{"compound": "Mn2PtNi5", "space_group": "Cmmm", "method": "DFT (PBEsol)", "conventional cell volume (16 atoms) [Å³]": 183.3}